Task: estimate the HSE06 hybrid DFT result for L12 YPd3 (Pm-3m, #221).
Answer: total spin moment per formula unit 0.00 μB

Q: What does r2SCAN meta-GGA give for Sr2RuMnO6 (P4/mcc, #124) (remark: doubtful; other calculations of this phase find no net moment)?
A: The total spin moment per formula unit is 5.50 μB.

Q: What does r2SCAN meta-GGA give for TaRe2B (I-4)?
A: The total spin moment per formula unit is 0.00 μB.

Task: estimate the LAK result for PtCoPd (I4mm, #107) (remark: another spin order may be lower).
Answer: total spin moment per formula unit 2.65 μB

Q: What does r²SCAN+rVV10 give for CsCl-type NaH?
A: The total spin moment per formula unit is 0.00 μB.

Q: What does r2SCAN meta-GGA give for Fe3Ni5 (R3m) (remark: another spin order may be lower)?
A: The total spin moment per formula unit is 12.05 μB.

Task: estimate the r²SCAN+rVV10 result for α-LiBi.
Answer: total spin moment per formula unit 0.00 μB

Task: estimate the rev-vdW-DF2 result for SbSBr (R-3m, #166).
Answer: total spin moment per formula unit 0.00 μB

Q: What does HSE06 hybrid DFT give for CaY2O4 (Fd-3m, #227)?
A: The total spin moment per formula unit is 0.00 μB.

Task: estimate the HSE12 result for orthorhombic CuGeO3 (Pmma) (remark: not the ground state).
Answer: total spin moment per formula unit 1.0 μB

Task: estimate the r2SCAN meta-GGA result for NaBeBN2 (Fmmm).
Answer: total spin moment per formula unit 0.00 μB

Q: What does HSE06 hybrid DFT give for Ba4PtO6 (R-3c, #167)?
A: The total spin moment per formula unit is 0.00 μB.